Calculated properties

r2SCAN gives Lu3In [P63/mmc] a mean formation energy of a set of vacancies of 1.53 eV.

r2SCAN+rVV10 gives BiPd [P63/mmc] a mean formation energy of a set of vacancies of 1.17 eV.

r2SCAN gives In2LaRu [Cmcm] a mean formation energy of a set of vacancies of 1.55 eV.

r2SCAN gives In4PdSr [Cmcm] a mean formation energy of a set of vacancies of 0.89 eV.